DFT results

Crystal & Symmetry & Theory & Result \\
\hline
MnIrBr₆ & C2 & r²SCAN & conventional cell volume 450.7 Å³; number of formula units Z 2 \\
BaNi2Si & R-3m & PBEsol & conventional cell volume (hexagonal axes, 12 atoms) 229.4 Å³; volume per atom 19.11 Å³ \\
RhVS$_4$ & P-3m1, #164 & r2SCAN+rVV10 & conventional cell volume (Z = 1) 119.9 Å³; volume per atom 19.98 Å³ \\
Heusler Ni$_2$TaAl & - & PET-OMat (a learned potential that was trained on PBE), at its own relaxed structure and not DFT's & conventional cell volume (16 atoms) 213.3 Å³; volume per atom 13.33 Å³ \\